First-principles data

Compound, Space group, System, Method, Remark, Result
Mo3Zn3N, Fd-3m, -, HSE06, -, free path beyond which half of the heat is carried at 300 K by the Boltzmann equation in HSE06 46.6 nm; share of the heat-carrying phonons' scattering that is by four-phonon collisions at 300 K by the Boltzmann equation in HSE06 4.9 %
InAlP₂, I4̄2d, -, r2SCAN, -, specific heat at 300 K 0.424 J/(g K)
Ag₄Au₈Sb, Pmm2, -, r2SCAN, -, states at the Fermi level per eV per atom of its element (Ag 4d) 0.048; states at the Fermi level per eV per atom of its element (Au 5d) 0.074; states at the Fermi level per eV per atom of its element (Sb 5s) 0.076; states at the Fermi level per eV per atom of its element (Sb 5p) 0.61
Mg2P2Se6, R-3, interstitial H, DD-RSH-CAM, -, transition level above valence band (+1/-1) 1.66 eV; transition level below conduction band (+1/-1) 1.77 eV
TiMoZn₂, P4/mmm, -, r2SCAN, -, states at the Fermi level 0.51 per eV per atom
monoclinic HfO₂, P2₁/c, F–Nb complex (FO–NbHf), HSE06, some electrons of F_O–Nb_Hf(-3) may be the host's own, binding energy (positive if they attract) (Fermi level at the conduction band's bottom) 0.58 eV
wolframite-type MgMoO4, P2/c, -, r2SCAN shifted to the HSE06 gap, -, onset of direct absorption at 1 per μm 3.96 eV; computed onset above band gap 0.02 eV; onset of direct absorption at 10 per μm 4.29 eV; direct absorption at 589 nm 0.00 per μm; efficiency of an ideal solar cell 0.5 μm thick by direct absorption 0.0 %
BaWTeO₅F₂, P2₁/c, "S-for-F substitution (SF), 4e site, x = 0.0, y = 0.67, z = 0.97, in the growth limit that most favours the defect", r2SCAN with HSE06 band edges, further charges may be stable, formation energy with Fermi level at valence band top (charge 0) 3.74 eV; formation energy with Fermi level at valence band top (charge -1) 5.95 eV
Al₂SiTe, I4̄2d, -, r2SCAN, -, density 3.29 g/cm³; energy above competing phases 37 meV/atom; cohesive energy 3.73 eV/atom
Ga3Al2N5, I-4m2, -, r2SCAN, -, volume 11.0 Å³ per atom
C₁₃H₁₃NO₃, P2₁, -, r2SCAN+rVV10, -, electron mass (along b) 2.2 m_e
AlSe, -, "sheet, biaxial strain ε_∥ = -1%", rev-vdW-DF2, without LO-TO splitting, top optical phonon 458 cm⁻¹